First-principles data

ZrNi₂Zn₃ (space group P6/mmm, hexagonal) | r²SCAN | shear modulus: 67.3 GPa | Young's modulus: 175 GPa | Poisson ratio: 0.30 | density: 8.01 g/cm³ | hydrostatic bulk modulus: 148 GPa | universal anisotropy index: 0.05
Pt₂In₃ (space group P-3m1, trigonal) | r²SCAN | shear modulus: 47.1 GPa | Young's modulus: 126 GPa | Poisson ratio: 0.34 | density: 12.1 g/cm³ | hydrostatic bulk modulus: 128 GPa | universal anisotropy index: 0.16
Ru4Zn2Si3 (space group I4/mmm) | r²SCAN | shear modulus: 97 GPa | Young's modulus: 252 GPa
CrTi₄N₅ (space group I4/mmm, tetragonal) | r²SCAN | shear modulus: 197 GPa | Young's modulus: 481 GPa | Poisson ratio: 0.22 | density: 5.55 g/cm³ | hydrostatic bulk modulus: 287 GPa | universal anisotropy index: 0.13